Calculated properties

Crystal & Space group & Method & Remark & Result \\
\hline
Hf4S2Se10TiZr & P1 & MACE-MPA-0+D3(BJ) (machine-learned potential) & - & volume of the conventional unit cell (Z = 1) 414.7 Å³; volume per atom 23.04 Å³ \\
Ba2O6PtSi & P21 & r²SCAN & - & unit-cell volume (Z = 2) 350.8 Å³ \\
ordered AgIn0.5Al0.5O2 & Pbcn & r²SCAN & - & volume of the conventional unit cell 814.1 Å³; number of atoms in the cell 64 \\
cadmium selenide & Cmcm & rev-vdW-DF2 & - & conventional cell volume (Z = 4) 200.6 Å³; volume per atom 25.07 Å³ \\
Sc4Pd3Cu & P4/mmm & r²SCAN & - & unit cell volume 141.1 Å³; number of formula units Z 1 \\
ordered In0.6Ga0.4P0.6As0.4 & Cm & PET-OMat-S (machine-learned potential) & - & unit cell volume 504.7 Å³; number of atoms in the cell 20; volume per atom 25.24 Å³ \\
W-Co-Al compound W4CoAl7 & Imm2 & MACE-MPA-0 (machine-learned potential) & - & unit cell volume 349.9 Å³; number of atoms in the cell 24 \\
ordered FeCo2Al0.5Ga0.5C & I4/mmm & HSE & doubtful & volume of the conventional unit cell (20 atoms) 227.8 Å³; volume per atom 11.39 Å³ \\
Sr2RuCuO6 & I4/m & GGA-PBEsol & - & unit cell volume (20 atoms) 237.8 Å³ \\
Ag2P2S7 & C2/m & GGA-PBEsol & - & conventional cell volume (22 atoms) 480.2 Å³; volume per atom 21.83 Å³ \\
barium digermanide & P6/mmm & r²SCAN & - & volume of the conventional unit cell 85.05 Å³; number of atoms in the cell 3 \\
YNi2Si (yttrium nickel silicide) & P63/mmc & r²SCAN & - & cell volume V 126.0 Å³; number of formula units Z 2 \\
CsFe3F10 (cesium iron fluoride) & P4/mmm & r²SCAN+U & - & unit cell volume 215.6 Å³; number of formula units Z 1 \\
Au-Zn compound Au2Zn & Cmc21 & GGA-PBEsol & - & conventional cell volume 196.3 Å³; number of formula units Z 4 \\
Ir2SnSb (iridium tin antimonide) & Pmmn & r²SCAN & - & volume of the conventional unit cell (Z = 2) 155.6 Å³; volume per atom 19.45 Å³ \\
HfZrTi2O8 (hafnium zirconium titanium oxide) & Pm & GGA-PBEsol & - & volume of the unit cell 220.4 Å³; number of formula units Z 1 \\